According to r2SCAN meta-GGA, lithium cadmium titanium oxide (Li2CdTi3O8) (space group No. 166) has a unit-cell volume (hexagonal axes, Z = 3) of 493.1 Å³ and a volume per atom of 11.74 Å³.

At the HSE06 hybrid DFT level, AgAl2PSeS (space group C2) shows a cell volume (60 atoms) of 1324 Å³ and a volume per atom of 22.06 Å³.

According to r2SCAN+U, barium vanadium oxide (Ba3VO6) (space group No. 36) has a unit cell volume (Z = 4) of 791.2 Å³.

At the r2SCANh level, ordered Mg2In0.125Ga0.875PN4 (space group No. 8) shows a cell volume of 1409 Å³ and a number of atoms in the cell of 128.

At the TM level, CeAsSb (space group No. 129) shows a cell volume V of 146.8 Å³ and a number of formula units Z of 2.

At the r2SCAN+rVV10 level, TlScGeCl6 (space group No. 149) shows a cell volume (Z = 1) of 261.3 Å³.

According to DFT (PBEsol), yttrium hafnium tantalum oxide (YHfTaO6) (space group No. 163) has a volume of the conventional unit cell of 233.6 Å³ and a number of atoms in the cell of 18.

At the r2SCAN meta-GGA level, ordered LiTe0.75S0.25 (space group No. 1) shows a unit-cell volume (8 atoms) of 202.0 Å³.